- NbYSr2O6 (C2/m, monoclinic): DFT (r2SCAN) mean electron mass 0.95 m_e
- IrSrO4 (C2/c, monoclinic): DFT (r2SCAN) mean electron mass 2.50 m_e
- PbBiO2F (P3m1): r2SCAN+rVV10 mean electron mass 0.44 m_e
- Rb2AsPS4 (P1, triclinic): MS2 (remark: doubtful) mean electron mass 1.24 m_e
- 2H-NbLiS2 (P6_3/mmc, hexagonal): DFT (r2SCAN) mean electron mass 0.62 m_e
- Sr2TeH2 (I4/mmm, tetragonal): DFT-PBEsol (remark: doubtful) mean electron mass 0.37 m_e
- Te4As3PS2 (Cm, monoclinic): DFT (LDA) mean electron mass 0.08 m_e
- La2NH3 (C2/m, monoclinic): DFT (r2SCAN) mean electron mass 1.00 m_e
- MgHfIrAl (F-43m): OFR2 mean electron mass 1.26 m_e
- Pt3PdTi2Zr2Si4 (Fmm2, orthorhombic): DFT-PBEsol mean electron mass 0.53 m_e
- TiSnBr6 (C2/m, monoclinic): TASK (remark: doubtful) mean electron mass 0.96 m_e
- TaGdRa2O6 (Fm-3m, cubic): DFT (r2SCAN) mean electron mass 0.63 m_e
- PtBr (R-3m, rhombohedral): r2SCAN+rVV10 mean electron mass 0.65 m_e
- C13H9N2O3ReS (P-1, triclinic): r2SCAN+rVV10 mean electron mass 5.10 m_e
- InNa2KCl6 (R3, rhombohedral): r2SCAN+rVV10 mean electron mass 0.91 m_e
- C15H11AsOS2 (Cc, monoclinic): r2SCAN+rVV10 mean electron mass 2.40 m_e
- OsCs4O4 (I4/m, tetragonal): DFT (r2SCAN) mean electron mass 18.00 m_e
- SnCa3Te4 (Pm-3m, cubic): DFT (r2SCAN) mean electron mass 0.10 m_e
- In4CdSe7 (C2/c, monoclinic): DFT (r2SCAN) mean electron mass 0.11 m_e
- CaSbF5 (C2/c, monoclinic): DFT (r2SCAN) mean electron mass 2.80 m_e
- Ca3MoO6 (R-3): DFT (r2SCAN) mean electron mass 2.37 m_e
- Ta2ZnO6 (Imm2, orthorhombic): r2SCAN+rVV10 mean electron mass 0.78 m_e
- PtTiS4 (P2/m, monoclinic): r2SCAN+D3(BJ) (remark: doubtful) mean electron mass 0.51 m_e
- Mg2KCsP2 (P4mm, tetragonal): r2SCAN+rVV10 mean electron mass 0.31 m_e
- Nb3SeI4Cl3 (P3m1, trigonal): r2SCAN+rVV10 mean electron mass 2.60 m_e
- Sc2STe2 (Cm, monoclinic): r2SCAN+D3(BJ) (remark: doubtful: the gap is so narrow that the bands may be inverted) mean electron mass 0.60 m_e
- Ni2CaO4 (C2/c, monoclinic): r2SCAN+U mean electron mass 3.30 m_e
- Au2GeS3 (Cmc21): DFT-PBEsol mean electron mass 0.38 m_e
- K2SnP2O7 (P21/c): DFT (r2SCAN) mean electron mass 2.00 m_e
- Sr4BaO5 (C2/m, monoclinic): DFT (r2SCAN) (remark: doubtful) mean electron mass 0.53 m_e
- GaHTe (Cm, monoclinic): r2SCAN+rVV10 mean electron mass 0.38 m_e
- MnF5 (Pbcm): r2SCAN+U+rVV10 mean electron mass 19.00 m_e